YPt2Al4 [Pnma]
functional: r2SCAN meta-GGA
shortest Pt–Al bond length: 2.52 Å
shortest Y–Al bond length: 2.99 Å

Co₄SrAs₁₂ [Im-3, No. 204]
functional: HSE06 hybrid DFT
computed band-gap energy: 0.0 eV